SiGe7 (space group Cm) / r²SCAN+rVV10 / volume of the conventional unit cell: 357.5 Å³ / number of formula units Z: 2 / volume per atom: 22.35 Å³
HfRb2S3 (space group C2/m, #12) / r2SCAN / unit cell volume (Z = 4): 655.4 Å³
MnZnCaO4 (space group I4mm, #107) / PBEsol / volume of the unit cell (14 atoms): 150.2 Å³
TaFeP (space group Pnma) / PET-OMat-S (machine-learned potential) / unit cell volume: 152.1 Å³ / number of atoms in the cell: 12
Nb3ZrLaCa3O12 (space group Pc, #7) / r2SCAN / conventional cell volume (40 atoms): 510.8 Å³
cubic cadmium(II) fluoride / r²SCAN+rVV10 / volume of the conventional unit cell: 154.4 Å³ / number of formula units Z: 4
ordered Sn0.25Si0.75 (space group Cm, #8) / HISS / volume of the conventional unit cell (16 atoms): 368.2 Å³
pyrochlore calcium pyroniobate / r2SCAN / unit cell volume (88 atoms): 1136 Å³
orthorhombic strontium bismuth niobate / HSE06 / unit-cell volume: 782.3 Å³ / number of atoms in the cell: 56
SiC (space group R-3m) / MEAM (force field) / unit cell volume (hexagonal axes, 12 atoms): 117.6 Å³ / volume per atom: 9.799 Å³
In3Na3Se4S2 (space group C2/m, #12) / PBEsol / conventional cell volume: 549.0 Å³ / number of formula units Z: 2 / volume per atom: 22.88 Å³
magnesium tantalate (MgTa2O6) (space group Pmn2_1, #31) / PET-MAD-S 1.6+D3(BJ) (machine-learned potential) / cell volume (Z = 2): 209.6 Å³
wurtzite manganese monoxide / r2SCAN (remark: not the ground state) / volume of the unit cell: 54.11 Å³ / number of atoms in the cell: 4
NiPtGeSi (space group Pmc2_1, #26) / MACE-MPA-0 (machine-learned potential) / cell volume V (8 atoms): 115.9 Å³
AgYLaCa (space group P4mm, #99) / r2SCAN / unit cell volume: 125.8 Å³ / number of atoms in the cell: 4
vanadium digermanide (VGe2) (space group Fmmm, #69) / r2SCAN / cell volume (Z = 4): 173.6 Å³